Simulation summary

compound; space group; theory; remark; total magnetic moment [μB per formula unit]
VP2S6; R3; r²SCAN+D3(BJ); another spin order may be lower; 1.00
rhenium ditelluride (ReTe2); P-3m1; DFT-LDA; another spin order may be lower; 0.90
wurtzite germanium carbide; P63mc; r²SCAN+rVV10; -; 0.00
Y5Nb2O12; C2/m; r2SCAN meta-GGA; -; 0.00
calcium metatantalate (CaTa2O6); Pm-3; r2SCAN meta-GGA; -; 0.00
PdTh2N2; I4/mmm; r2SCAN meta-GGA; -; 0.00
KLaS4; I-42d; r2SCAN meta-GGA; -; 0.00
Hf4CrC2Te; P-6m2; r2SCAN meta-GGA; another spin order may be lower; 3.06
TbGeBi; Cmcm; HSE06 hybrid DFT; other calculations of this phase find no net moment; 6.06
ScBe2; Fd-3m; r2SCAN meta-GGA; -; 0.00
HFeO2; Cm; DFT (PBEsol); -; 0.00
ScIrCoSi; F-43m; r²SCAN+rVV10; another spin order may be lower; 1.00
Sr2Ca6Mn8O23; Pmm2; r²SCAN+U; -; 20.00
MgTa2S4; Imm2; r2SCAN meta-GGA; -; 0.00
Cs4Ge4Ta2O15; R-3m; r2SCAN meta-GGA; -; 0.00
YAg6Si2; P4/mmm; r2SCAN meta-GGA; -; 0.00